Pnma GeSe(100) on P63/mmc LiO(10-10) by r2SCAN+rVV10 with HSE06 band edges => valence offset (film less substrate) 0.09 eV, conduction offset (film less substrate) -2.94 eV